crystal & symmetry & functional & result \\
\hline
triclinic C$_{16}$H$_{11}$ClOSe & P-1, no. 2 & r²SCAN+rVV10 & n(C 2p) per atom summed over filled states 2.8; C 2p-band center vs. VBM (occupied states) -4.77 eV; n(H 1s) per atom summed over filled states 0.7; H 1s-band center vs. VBM (occupied states) -5.93 eV; n(O 2p) per atom summed over filled states 4.8; O 2p-band center vs. VBM (occupied states) -2.12 eV \\
monoclinic sodium hafnium zirconium nitride (NaHfZrN$_3$) & C2/m, no. 12 & r²SCAN & mean clamped-ion dielectric constant 7.041; polarization-averaged long-wavelength refractive index 2.653 \\
trigonal V-Cr-Al compound V$_6$CrAl$_2$ & P-3m1, no. 164 & r²SCAN & volume 13.6 Å³ per atom \\
orthorhombic strontium calcium tungsten nitride (SrCa$_2$WN$_4$) & Pmn2$_1$, no. 31 & r²SCAN & mean Sr on-site force constant 123 N/m; mean Ca on-site force constant 140 N/m; mean W on-site force constant 765 N/m; mean N on-site force constant 240 N/m \\
orthorhombic ordered ZnSe$_{0.25}$S$_{0.25}$Te$_{0.5}$ & Fmm2 & Stillinger-Weber (force field) & energy relative to the I-4 ordering 10.61 meV/atom \\
RuPdCuGe & F-43m & r²SCAN & computed bandgap 0.00 eV \\
hexagonal hafnium aluminum tin nitride (Hf$_4$AlSnN$_2$) & P-6m2, no. 187 & r²SCAN & closest Hf–N contact distance 2.24 Å; closest Hf–Al contact distance 2.93 Å; closest Hf–Sn contact distance 3.02 Å \\
orthorhombic In-Ga compound In$_3$Ga$_{13}$ & Pmm2, no. 25 & r²SCAN & n(In 5s) per atom summed over filled states 1.2; occupied In 5s band center relative to the Fermi level -4.62 eV; n(In 5p) per atom summed over filled states 1.6; occupied In 5p band center relative to the Fermi level -4.09 eV; n(Ga 4s) per atom summed over filled states 1.2; occupied Ga 4s band center relative to the Fermi level -5.63 eV \\